[PBEsol+DMFT] NbAs2 (niobium diarsenide) (space group C2/m): max. long-lived d moment (PM state) = 0.000 μ_B, instantaneous d-shell moment (maximum over sites) = 1.711 μ_B, QP mass enhancement = 1.059
[PBEsol+DMFT] cubic niobium carbide, shear strain of +3.38% between the [110] and [001] directions: max. long-lived d moment (PM state) = 0.035 μ_B, instantaneous d-shell moment (maximum over sites) = 1.654 μ_B, QP mass enhancement = 1.057
[PBEsol+DMFT] TaRh (space group P4/mmm): max. long-lived d moment (PM state) = 0.037 μ_B, instantaneous d-shell moment (maximum over sites) = 1.253 μ_B, QP mass enhancement = 1.035
[PBEsol+DMFT] La2PdZnSb2O2 (space group P-4m2): max. long-lived d moment (PM state) = 0.019 μ_B, instantaneous d-shell moment (maximum over sites) = 0.670 μ_B, QP mass enhancement = 1.013